Compound  Symmetry  Functional  Energy above hull (E<sub>hull</sub>) [meV/atom]  E<sub>coh</sub> [eV/atom]  Mass density [g/cm³]  Formation energy with SOC [eV/atom]
ZrBiBaNaO<sub>6</sub>  F-43m  r2SCAN meta-GGA  36  5.21  6.41  -2.352